DFT results

PBE gives germanium dioxide (C222$_{1}$) a unit cell volume of 407.5 Å³ and a number of formula units Z of 8. PBEsol gives LiPt (P$\bar{6}$m2) a unit-cell volume of 26.92 Å³ and a number of atoms in the cell of 2. MACE-MPA-0 (machine-learned potential) gives YHfInGa (F$\bar{4}$3m) a volume of the conventional unit cell (Z = 4) of 365.1 Å³. r2SCAN gives Ni$_{11}$Pd$_{6}$Au$_{4}$ (C2/m) a unit cell volume (Z = 2) of 562.0 Å³. r2SCAN gives Sc$_{3}$Se$_{4}$ (C2/m) a conventional cell volume (14 atoms) of 321.2 Å³ and a volume per atom of 22.94 Å³. r2SCAN+rVV10 gives carbon tetrafluoride (C2/c) a conventional cell volume of 238.0 Å³, a number of formula units Z of 4 and a volume per atom of 11.90 Å³. r2SCAN+rVV10 predicts that hydrogen (P6$_{3}$/mmc) has a volume of the conventional unit cell (4 atoms) of 52.84 Å³. r2SCAN predicts that RbSbTe$_{2}$ (R3m) has a unit cell volume (hexagonal axes) of 454.2 Å³ and a number of atoms in the cell of 12. r2SCAN predicts that V$_{2}$W$_{4}$O$_{17}$ (C2/m) has a volume of the conventional unit cell (46 atoms) of 657.8 Å³. r2SCAN+D4 gives GaGeTe (R-3m) a unit cell volume (hexagonal axes, 18 atoms) of 501.1 Å³. PBEsol predicts that Zr2TaNi4Si4 (Imm2) has a conventional cell volume of 299.1 Å³ and a number of atoms in the cell of 22. r2SCAN gives CaNiAu5As3 (Pmn21) a unit cell volume of 382.8 Å³, a number of atoms in the cell of 20 and a volume per atom of 19.14 Å³. PET-OMat-S+D3(BJ) (machine-learned potential) predicts that vacancy-ordered double perovskite rubidium hexachlorotitanate has a conventional cell volume (36 atoms) of 984.2 Å³. r2SCAN+rVV10 predicts that Ti$_{2}$Pt$_{2}$PbSn (P$\bar{4}$m2) has a cell volume V of 120.4 Å³ and a number of atoms in the cell of 6. MACE-MPA-0 (machine-learned potential) predicts that PbHgS$_{2}$ (R$\bar{3}$m) has a volume of the conventional unit cell (hexagonal axes, Z = 3) of 287.2 Å³. MACE-MPA-0 (machine-learned potential) predicts that InGaPAs (Pmn2$_{1}$) has a unit cell volume of 201.0 Å³ and a number of formula units Z of 2. r2SCAN predicts that BaIn$_{2}$TeSe$_{3}$ (C2) has a unit-cell volume (Z = 2) of 471.0 Å³ and a volume per atom of 33.64 Å³. PBEsol predicts that ZrCo$_{3}$Ni$_{3}$Si$_{6}$ (Cmm2) has a unit cell volume of 308.4 Å³, a number of atoms in the cell of 26 and a volume per atom of 11.86 Å³. r2SCAN gives MoCu (P4/mmm) a cell volume (Z = 1) of 27.10 Å³. PBE+U gives Ba$_{2}$MnV$_{2}$O$_{9}$ (P2$_{1}$) a volume of the unit cell of 435.1 Å³ and a number of atoms in the cell of 28. r2SCAN+SOC predicts that molybdenum phosphide (P$\bar{6}$m2) has a volume of the conventional unit cell of 28.84 Å³ and a number of formula units Z of 1. r2SCAN+rVV10 gives KAcSn$_{2}$O$_{6}$ (P4/mmm) a volume of the unit cell (Z = 1) of 135.7 Å³. r2SCAN+D3(BJ)-ATM gives BaSr$_{2}$Al$_{2}$MoO$_{9}$ (P$\bar{3}$m1) a conventional cell volume (15 atoms) of 173.7 Å³ and a volume per atom of 11.58 Å³. PBEsol predicts that TiAgPtAl (I$\bar{4}$m2) has a cell volume (Z = 2) of 123.1 Å³.